Tb3CuSiSe7 in P63, Si on Cu's site
functional: r2SCAN with HSE06 band edges
remark: further charges may be stable; 4f levels left out
double donor level (2+/1+) above E$_{v}$: 0.99 eV
double donor level (2+/1+) below E$_{c}$: 1.36 eV
transition level (1+/1−) above E$_{v}$: 2.09 eV
transition level (1+/1−) below E$_{c}$: 0.27 eV

chalcopyrite BeP$_{2}$Sn, H interstitial
functional: DD-RSH-CAM
transition level (1+/1−) above E$_{v}$: 1.20 eV
transition level (1+/1−) below E$_{c}$: 0.50 eV

B$_{14}$CaMg in #74, H interstitial
functional: DFT-HSE06
donor level (1+/0) above E$_{v}$: 1.74 eV
donor level (1+/0) below E$_{c}$: 0.03 eV

monoclinic zirconia in #14, N atom occupying an O lattice site paired with a Si atom occupying a Zr lattice site
functional: DFT-HSE06
triple donor level (3+/2+) above E$_{v}$: 2.14 eV
triple donor level (3+/2+) below E$_{c}$: 3.07 eV
transition level (2+/1−) above E$_{v}$: 2.26 eV
transition level (2+/1−) below E$_{c}$: 2.95 eV